Computed values

[r²SCAN+U] Cu4W3MoO16 (space group P1): nearest-neighbour Mo–O distance = 1.75 Å, nearest-neighbour W–O distance = 1.77 Å, nearest-neighbour Cu–O distance = 1.94 Å
[r2SCAN] ScMg2Cu (space group Cmcm): nearest-neighbour Mg–Cu distance = 2.67 Å, nearest-neighbour Sc–Cu distance = 2.70 Å
[r2SCAN] MnCoB2 (space group Pmc21): shortest B–B distance = 1.80 Å, nearest-neighbour Co–B distance = 2.11 Å, nearest-neighbour Mn–B distance = 2.13 Å
[r2SCAN] Y2CuAg (space group P4/mmm): nearest-neighbour Y–Ag distance = 3.08 Å, nearest-neighbour Y–Cu distance = 3.08 Å
[r2SCAN] Sc4GeTe3 (space group I4/mmm): nearest-neighbour Sc–Ge distance = 2.64 Å, nearest-neighbour Sc–Te distance = 2.89 Å
[r²SCAN+rVV10] Cs4SnSiSe6 (space group Cm): nearest-neighbour Si–Se distance = 2.22 Å, nearest-neighbour Sn–Se distance = 2.46 Å, nearest-neighbour Cs–Se distance = 3.48 Å
[r2SCAN] Co3Pt12Zn (space group P4/mmm): nearest-neighbour Co–Pt distance = 2.72 Å, shortest Pt–Pt distance = 2.73 Å, nearest-neighbour Pt–Zn distance = 2.74 Å
[r2SCAN] Li7PaSe6 (space group R3): nearest-neighbour Li–Se distance = 2.52 Å, nearest-neighbour Pa–Se distance = 2.77 Å
[r2SCAN] KMo2SbO8 (space group P-1): nearest-neighbour Mo–O distance = 1.71 Å, nearest-neighbour Sb–O distance = 2.00 Å, nearest-neighbour K–O distance = 2.70 Å
[r²SCAN+U] Ni3Cr2V(PO4)6 (space group R3): nearest-neighbour P–O distance = 1.48 Å, nearest-neighbour V–O distance = 1.76 Å, nearest-neighbour Ni–O distance = 1.93 Å, nearest-neighbour Cr–O distance = 2.01 Å
[r²SCAN+rVV10] Cs2TlInCl6 (space group Fm-3m): nearest-neighbour In–Cl distance = 2.51 Å, nearest-neighbour Tl–Cl distance = 2.98 Å, nearest-neighbour Cs–Cl distance = 3.89 Å
[r²SCAN+rVV10] Rb6BrCl5 (space group C2/m): nearest-neighbour Rb–Cl distance = 3.23 Å, nearest-neighbour Rb–Br distance = 3.37 Å
[r²SCAN+rVV10] Np2H2Br3Cl (space group P3m1): nearest-neighbour Np–H distance = 2.28 Å, nearest-neighbour Np–Cl distance = 2.87 Å, nearest-neighbour H–Br distance = 2.98 Å, nearest-neighbour Np–Br distance = 3.00 Å
[r²SCAN+rVV10] Ca5Zn2Bi5 (space group C2/m): nearest-neighbour Zn–Bi distance = 2.79 Å, nearest-neighbour Ca–Zn distance = 2.98 Å, nearest-neighbour Ca–Bi distance = 3.20 Å, shortest Bi–Bi distance = 3.26 Å
[r2SCAN] LaMg8Zn4 (space group I4/mmm): shortest Zn–Zn distance = 2.77 Å, nearest-neighbour Mg–Zn distance = 2.83 Å, nearest-neighbour La–Mg distance = 3.40 Å
[r2SCAN] Ti2FePdSb2 (space group I-42d): nearest-neighbour Ti–Fe distance = 2.56 Å, nearest-neighbour Fe–Sb distance = 2.57 Å, nearest-neighbour Pd–Sb distance = 2.66 Å
[r²SCAN+rVV10] SmSI (space group R-3m): nearest-neighbour Sm–S distance = 2.74 Å, nearest-neighbour Sm–I distance = 3.30 Å
[r2SCAN] La2Ti2O7 (space group P21): nearest-neighbour Ti–O distance = 1.77 Å, nearest-neighbour La–O distance = 2.39 Å
[r²SCAN+rVV10] Si(SO4)2 (space group C2/m): nearest-neighbour S–O distance = 1.41 Å, nearest-neighbour Si–O distance = 1.77 Å
[r2SCAN] NdPd2Ge2 (space group I4/mmm): shortest Ge–Ge distance = 2.48 Å, nearest-neighbour Pd–Ge distance = 2.52 Å, nearest-neighbour Nd–Ge distance = 3.29 Å
[r2SCAN] Y2Ni5P3 (space group Cmc21): nearest-neighbour Ni–P distance = 2.12 Å, nearest-neighbour Y–P distance = 2.78 Å
[r2SCAN] La2Pd4AuAs3 (space group P-4m2): nearest-neighbour Pd–As distance = 2.42 Å, nearest-neighbour Pd–Au distance = 2.62 Å, nearest-neighbour La–Pd distance = 3.34 Å
[r2SCAN] ScPt2In (space group P4/mmm): nearest-neighbour Sc–Pt distance = 2.85 Å, nearest-neighbour Pt–In distance = 2.86 Å
[r2SCAN] Pt2Ag (space group P-3m1): shortest Ag–Ag distance = 2.77 Å, shortest Pt–Pt distance = 2.77 Å
[r2SCAN] RbAu2F7 (space group C2/c): nearest-neighbour Au–F distance = 1.90 Å, nearest-neighbour Rb–F distance = 2.92 Å
[r2SCAN] La11Ru3C18 (space group R-3): shortest C–C distance = 1.32 Å, nearest-neighbour Ru–C distance = 1.90 Å, nearest-neighbour La–C distance = 2.64 Å
[r²SCAN+rVV10] NbNi2Se3 (space group P21/m): nearest-neighbour Ni–Se distance = 2.34 Å, nearest-neighbour Nb–Se distance = 2.50 Å
[r2SCAN] silver hollandite (AgMn4O8): nearest-neighbour Mn–O distance = 1.86 Å, nearest-neighbour Ag–O distance = 2.42 Å
[r2SCAN] V4Mo2Al3C3 (space group C2/c): nearest-neighbour V–C distance = 2.00 Å, nearest-neighbour Mo–C distance = 2.08 Å, nearest-neighbour V–Al distance = 2.74 Å
[r²SCAN+rVV10] orthorhombic stannous sulfide (space group Pnma): nearest-neighbour Sn–S distance = 2.64 Å
[r²SCAN+rVV10] Sr2LaSnSe5 (space group Cmc21): nearest-neighbour Sn–Se distance = 2.59 Å, nearest-neighbour La–Se distance = 2.92 Å, nearest-neighbour Sr–Se distance = 3.18 Å
[r²SCAN+rVV10] SrScAs (space group I4/mmm): nearest-neighbour Sc–As distance = 2.92 Å, nearest-neighbour Sr–As distance = 3.24 Å